According to r2SCAN, Zr₆SiP₂ in P-62m has a V/N of 19.1 A^3/atom.